Computed values

crystal & space group & theory & remark & result \\
\hline
scandium oxyiodide & Pmmn & rev-vdW-DF2 & - & magnetic moment 0.00 μB per formula unit \\
Zn2Ta2O7 & C2/m & r²SCANh & - & total magnetic moment 0.00 μB per formula unit \\
RuCo$_{3}$Si$_{4}$ & R3 & DFT-LDA & - & net moment 0.00 μB/formula unit \\
IrRuBaO$_{6}$ & P312 & r²SCAN & other calculations of this phase find no net moment & magnetic moment 1.02 μB per formula unit \\
Ba$_{4}$As$_{2}$Te & P$\bar{4}$ & r²SCAN+rVV10 & - & magnetic moment per formula unit 0.00 μB \\
anti-ThCr2Si2-type BiEr$_{2}$O$_{2}$ & I4/mmm & r²SCAN & other calculations of this phase find no net moment & magnetic moment per formula unit 5.67 μB \\
SrBaF$_{4}$ & P2$_{1}$/m & r²SCAN & - & total magnetic moment 0.00 μB/formula unit \\
ScYGe & P$\bar{6}$2m & r²SCAN & - & net moment 2.0 μB/formula unit \\
Ca2MgIr2 & Immm & r²SCAN & the magnetic order is undecided & magnetic moment 0.54 μB/formula unit \\
Cu4Pt3O8 & R-3m & r²SCAN+U & - & total moment μ$_{tot}$ 0.00 μB per formula unit \\
MnCrAs$_{2}$ & Pmc2$_{1}$ & GGA-PBE & - & magnetic moment 3.95 μB per formula unit \\
CuNiPtFe & I$\bar{4}$m2 & GGA-PBEsol & - & total magnetic moment 3.88 μB per formula unit \\
VFeP$_{2}$O$_{8}$F$_{2}$ & P$\bar{1}$ & r²SCAN & other calculations of this phase find no net moment & total spin moment 5.00 μB/formula unit \\
Ti6ZnSn & P-6m2 & r²SCAN & - & total spin moment 0.07 μB per formula unit \\
LiGe$_{2}$As$_{3}$ & Cmc2$_{1}$ & r²SCAN & - & magnetic moment 0.00 μB per formula unit \\
Pd$_{3}$Na$_{2}$Rb$_{4}$H$_{6}$ & I4/mmm & r²SCAN & - & magnetic moment per formula unit 0.00 μB \\